Calculated properties

RaPb2O2Te [P21/m] was studied in r2SCAN+rVV10, where its distance to the next valence band equals 0.00 eV.